First-principles data

Within r2SCAN+rVV10, SnSeS in bilayer form is found to have a normal stiffness of 43.5 GPa/nm, a shear stiffness of 15.7 GPa/nm and a gap between the layers' outermost nuclei of 3.073 Å.